We ran r2SCAN meta-GGA on K3RaCu7S6 (C2/m) and found that its ⟨q_Bader⟩(K) is 0.81 e, its ⟨q_Bader⟩(Ra) is 1.52 e, its ⟨q_Bader⟩(Cu) is 0.35 e and its ⟨q_Bader⟩(S) is -1.06 e.
We ran r2SCAN meta-GGA on cubic Ge6 Ir7 Tm4 (Im-3m) and found that its ⟨q_Bader⟩(Tm) is 1.75 e, its ⟨q_Bader⟩(Ir) is -0.99 e and its ⟨q_Bader⟩(Ge) is -0.01 e.
We ran r2SCAN+U on CaMnP4O12 (C2/c) and found that its ⟨q_Bader⟩(Ca) is 1.69 e, its ⟨q_Bader⟩(Mn) is 1.64 e, its ⟨q_Bader⟩(P) is 3.88 e and its ⟨q_Bader⟩(O) is -1.57 e.
We ran r2SCAN+rVV10 on Ba2ThS4 (Pbam) and found that its ⟨q_Bader⟩(Ba) is 1.48 e, its ⟨q_Bader⟩(Th) is 2.39 e and its ⟨q_Bader⟩(S) is -1.34 e.
We ran r2SCAN meta-GGA on hexagonal In3 Ir1 La3 Sn2 (P-62m) and found that its ⟨q_Bader⟩(La) is 1.39 e, its ⟨q_Bader⟩(Ir) is -1.60 e, its ⟨q_Bader⟩(In) is 0.00 e and its ⟨q_Bader⟩(Sn) is -1.28 e.
When MgScVO4 (C2/m) is calculated with r2SCAN+U, the ⟨q_Bader⟩(Mg) is 1.75 e, the ⟨q_Bader⟩(Sc) is 2.07 e, the ⟨q_Bader⟩(V) is 1.93 e and the ⟨q_Bader⟩(O) is -1.44 e.
When tetragonal Pt12 Sn1 Y3 (P4/mmm) is calculated with r2SCAN meta-GGA, the ⟨q_Bader⟩(Y) is 1.80 e, the ⟨q_Bader⟩(Pt) is -0.55 e and the ⟨q_Bader⟩(Sn) is 1.24 e.
We ran r2SCAN meta-GGA on Rb4CaF6 (R-3c) and found that its ⟨q_Bader⟩(Rb) is 0.89 e, its ⟨q_Bader⟩(Ca) is 1.63 e and its ⟨q_Bader⟩(F) is -0.87 e.
We ran r2SCAN meta-GGA on orthorhombic Cl1 H4 Rb1 (Pmmn) and found that its ⟨q_Bader⟩(Rb) is 0.87 e, its ⟨q_Bader⟩(H) is -0.01 e and its ⟨q_Bader⟩(Cl) is -0.84 e.
We ran r2SCAN+rVV10 on monoclinic Cu1 Hg1 I6 U1 (C2) and found that its ⟨q_Bader⟩(Cu) is 0.42 e, its ⟨q_Bader⟩(Hg) is 0.40 e, its ⟨q_Bader⟩(U) is 1.89 e and its ⟨q_Bader⟩(I) is -0.45 e.
We ran r2SCAN+rVV10 on tetragonal Ba1 Pt1 Sr3 (I4mm) and found that its ⟨q_Bader⟩(Ba) is 0.74 e, its ⟨q_Bader⟩(Sr) is 0.62 e and its ⟨q_Bader⟩(Pt) is -2.59 e.
When triclinic Ag2 Br8 Ir1 K1 (P-1) is calculated with r2SCAN+rVV10, the ⟨q_Bader⟩(K) is 0.83 e, the ⟨q_Bader⟩(Ag) is 0.60 e, the ⟨q_Bader⟩(Ir) is 0.73 e and the ⟨q_Bader⟩(Br) is -0.35 e.